Computed values

compound	method	conduction band discontinuity ΔEc (positive if higher in the second layer) [eV]	valence band discontinuity ΔEv (positive if higher in the first layer) [eV]	calculated band gap Eg of the first layer [eV]	calculated band gap Eg of the second layer [eV]
In0.1875Al0.3125Ga0.5P–GaP heterointerface on GaP(001)	HSE06+SOC	0.231	-0.094	2.081	2.218
Si–Si1−xGex (x = 0.125) heterointerface on Si0.75Ge0.25(001)	HSE06+SOC	0.099	-0.063	0.961	0.997